Ba2CrNbS4O2 (I4/mmm)
functional: HISS
remark: not the ground state
cell volume V (20 atoms): 383.8 Å³

3R-WS2 (R3m)
functional: r2SCAN+D3(BJ)
cell volume V (hexagonal axes, Z = 3): 161.6 Å³

orthorhombic SnTaGe2 (Pmc2_1)
functional: GGA-PBEsol
cell volume V (8 atoms): 172.9 Å³

Cs2LiAgBr4 (P-4m2)
functional: r²SCAN
cell volume V: 270.6 Å³
number of formula units Z: 1

trigonal AlVC2 (P3m1)
functional: GGA-PBEsol
cell volume V (Z = 2): 83.62 Å³
volume per atom: 10.45 Å³

hexagonal AlB7N8 (P-6m2)
functional: PBE+D3(BJ)
cell volume V: 158.6 Å³
number of atoms in the cell: 16

trigonal PbGe5C6 (P3m1)
functional: GGA-PBEsol
cell volume V (Z = 1): 155.1 Å³

orthorhombic ZrO2 (Pbca)
functional: MACE-MPA-0 (machine-learned potential)
cell volume V (Z = 8): 333.9 Å³
volume per atom: 13.91 Å³